Calculated properties

With r²SCAN+rVV10, we obtain for Cs3Ag2PuCl9 (space group P-3m1) a unit cell volume (Z = 1) of 447.0 Å³ and a volume per atom of 29.80 Å³. Calculations on Hf10FeSnSb4 (space group I422) with r2SCAN yield a unit cell volume (32 atoms) of 671.0 Å³ and a volume per atom of 20.97 Å³. Calculations on RbCrS$_{2}$ (space group R3m, No. 160) with HSE12 yield a unit cell volume (hexagonal axes, Z = 3) of 258.7 Å³ and a volume per atom of 21.56 Å³. Calculations on SnSi4 (space group C2) with GFN1-xTB (tight binding) yield a cell volume V (20 atoms) of 470.7 Å³. With LDA, we obtain for SO$_{2}$ (space group P1, No. 1) a cell volume (Z = 2) of 80.11 Å³. With r²SCAN+U+rVV10, we obtain for Ag4MnCl6F (space group F-43m) a cell volume (Z = 4) of 1274 Å³. Calculations on CsNb$_{2}$O$_{4}$ (space group Pmm2, No. 25) with PBEsol yield a conventional cell volume (Z = 2) of 220.9 Å³ and a volume per atom of 15.78 Å³. Calculations on chalcopyrite CdSiAs2 (space group I-42d) with HSE06 yield a volume of the unit cell of 382.8 Å³ and a number of atoms in the cell of 16. Calculations on Mg$_{3}$S$_{2}$Se (space group P31m, No. 157) with PBEsol yield a cell volume V of 284.0 Å³ and a number of formula units Z of 2. Calculations on Mg$_{2}$HfRh$_{4}$In (space group P4/mmm, No. 123) with SCAN+rVV10 yield a volume of the conventional unit cell (8 atoms) of 121.9 Å³. With PET-OMat-S (machine-learned potential), we obtain for Ga8NP7 (space group P-4m2) a unit cell volume (16 atoms) of 312.3 Å³. With PBEsol, we obtain for LiAlS$_{2}$ (space group I$\bar{4}$2d, No. 122) a cell volume of 312.9 Å³ and a number of formula units Z of 4. Calculations on Hg$_{2}$GeSiBi$_{4}$ (space group I$\bar{4}$, No. 82) with MACE-MPA-0 (machine-learned potential) yield a volume of the unit cell (16 atoms) of 579.5 Å³. Calculations on HgCr$_{2}$Se$_{4}$ (space group Fd$\bar{3}$m, No. 227) with HSE06 yield a volume of the unit cell (56 atoms) of 1266 Å³. With optB88-vdW, we obtain for Ru2Co (space group C2/c) a cell volume V (Z = 4) of 153.4 Å³. With r²SCAN+rVV10, we obtain for Na4O(O2) (space group C2/m) a unit cell volume (14 atoms) of 188.2 Å³.